NbWFe4 [F-43m]; r²SCAN; Im ε_inter at ħω = 0.5 eV 84; Im ε_inter at ħω = 0.75 eV 66; Im ε_inter at ħω = 1 eV 54; Im ε_inter at ħω = 1.25 eV 40; Im ε_inter at ħω = 1.5 eV 31; Im ε_inter at ħω = 2 eV 32
MoPt2Zn [P4/mmm]; r²SCAN; Im ε_inter at ħω = 0.5 eV 106; Im ε_inter at ħω = 0.75 eV 68; Im ε_inter at ħω = 1 eV 55; Im ε_inter at ħω = 1.25 eV 42; Im ε_inter at ħω = 1.5 eV 34; Im ε_inter at ħω = 2 eV 23